Computed values

We ran the Bethe-Salpeter equation for an X-ray absorption spectrum (on r²SCAN's bands) on BF4NO2 (R3m, no. 160) and found that its σ_abs at the first N K-edge XAS peak (BSE) is 15.59 Mb.

When (HF)3(NF3) (R3) is calculated with the Bethe-Salpeter equation for an X-ray absorption spectrum (on r²SCAN's bands), the σ_abs at the first N K-edge XAS peak (BSE) is 25.536 Mb.